{"compound": "W2CCl2", "space_group": "P-3m1", "method": "HSE06", "calculated direct band gap [eV]": 1.13}
{"compound": "VPSe3", "space_group": "Cmc21", "method": "a study of an altermagnet's splitting in HSE06 (with r2SCAN's k-mesh correction)", "remark": "from a coarse k-mesh", "average altermagnetic spin splitting (HSE06) [eV]": 0.007}
{"compound": "white tin (Sn)", "system": "under biaxial strain of +1.5% in the (001) plane", "experiment": "unstrained Sn (I41/amd): band gap = 0 eV (a metal, no gap)", "method": "r2SCAN", "calculated electronic band gap [eV]": 0.0}
{"compound": "LaSF", "space_group": "P4/nmm, No. 129", "experiment": "density = 5.54 g/cm³ (tetragonal PbFCl type, 298 K, directly measured, not X-ray)", "method": "r2SCAN", "crystallographic density Dx [g/cm^3]": 5.51, "energy above the lowest-energy combination of other phases [meV/atom]": -43, "cohesive energy (E_coh) [eV atom⁻¹]": 6.05}
{"compound": "hcp Mg", "space_group": "P63/mmc", "experiment": "Poisson's ratio = 0.277 (hcp (A3))", "method": "PBEsol", "remark": "doubtful", "⟨vF⟩ [10⁵ m/s]": 9.198, "Poisson's ratio (Voigt–Reuss–Hill average)": 0.273}
{"compound": "zinc-blende GaSb", "system": "at p = 1 GPa", "experiment": "GaSb (ZnS type, F-43m) at ambient pressure: electron mobility = 4000 cm²/(V s); GaSb (sphalerite, F-43m) at ambient pressure: hole mobility = 1400 cm²/(V s) (298 K)", "method": "PBEsol on HSE06 bands + SOC", "directionally averaged electron mobility at 300 K [cm² V⁻¹ s⁻¹]": 7347, "directionally averaged hole mobility at 300 K [cm² V⁻¹ s⁻¹]": 1008}
{"compound": "SrMg2Sb2", "space_group": "P-3m1", "system": "+2% biaxial strain in the (0001) plane", "method": "HSE06@PBE", "calculated electronic band gap [eV]": 1.3}
{"compound": "PtNiMgLi", "space_group": "F-43m, No. 216", "method": "r2SCAN", "V/N [Å³/atom]": 13}
{"compound": "tetragonal TlInTe2", "space_group": "I4/mcm", "method": "HSE06", "calculated lowest direct bandgap [eV]": 1.212}
{"compound": "HgIBr", "space_group": "Cmc21, No. 36", "method": "r2SCAN+rVV10", "V/N [Å³/atom]": 36}
{"compound": "Mg3Rb2O4", "space_group": "Ibam, No. 72", "method": "r2SCAN", "magnetic moment [Bohr magnetons per atom]": 0.0}
{"compound": "InRh3As", "space_group": "P-6m2, No. 187", "method": "the learned potential PET-MAD, at its own relaxed structure and not DFT's", "equilibrium volume predicted by a machine-learned interatomic potential [Å³/atom]": 16.71, "formation energy from a machine learning potential at its own optimized geometries [eV atom⁻¹]": -0.236, "ML-potential decomposition energy (negative if stable, all structures relaxed with the same potential) [meV/atom]": 276}
{"compound": "ZrTi2C3", "space_group": "I4/mmm, No. 139", "method": "PBEsol", "ΔEf [eV atom⁻¹]": -0.8}
{"compound": "AgRbSe", "space_group": "Pnma, No. 62", "method": "r2SCAN+rVV10", "remark": "without LO-TO splitting", "maximum zone-center phonon frequency (no LO-TO splitting) [cm^-1]": 257}
{"compound": "NiP4", "space_group": "P21, No. 4", "method": "r2SCAN", "calculated electronic band gap [eV]": 0.0}
{"compound": "Rb5Sr2Bi3", "space_group": "I4/mmm", "method": "PBE+D3", "calculated electronic band gap [eV]": 0.0}